DFT results

We ran HSE06 with spin-orbit coupling where it matters, averaged at 300 K on Sn2BaP2 in No. 166 and found that its average hole effective mass (HSE06) is 0.32 m_e.
We ran r2SCAN meta-GGA on RhBa4SbO8 in No. 65 and found that its G is 57.6 GPa, its E is 148 GPa, its ν is 0.28, its D_calc is 6.78 g/cm³, its hydrostatic bulk modulus is 112 GPa and its elastic anisotropy (universal index) is 0.47.
When 4H-metallic silver is calculated with r2SCAN meta-GGA, the vibrational Helmholtz free energy at 50 K is 19 meV atom⁻¹, the vibrational Helmholtz free energy at 100 K is 12 meV atom⁻¹, the vibrational Helmholtz free energy at 200 K is -16 meV atom⁻¹, the vibrational Helmholtz free energy at 298 K is -55 meV atom⁻¹, the vibrational Helmholtz free energy at 600 K is -221 meV atom⁻¹ and the vibrational Helmholtz free energy at 1000 K is -501 meV atom⁻¹.
When n-type carriers in Ba2OI2 in No. 72 is calculated with HSE06 + SOC, the maximum power factor per unit relaxation time (PF/τ) at 300 K is 3.2 ×10¹⁰ W/(m K² s), the maximum power factor per unit relaxation time (PF/τ) at 600 K is 8.7 ×10¹⁰ W/(m K² s) and the maximum power factor per unit relaxation time (PF/τ) at 900 K is 16 ×10¹⁰ W/(m K² s).